Calculated properties

Task: estimate the r²SCAN result for a dilute Au dopant in Zr5Sb3S (P63/mcm, No. 193) (remark: it replaces Sb).
Answer: solution energy E_sol at solute saturation 0.32 eV and solute-induced volume change -3.5 Å³ per solute atom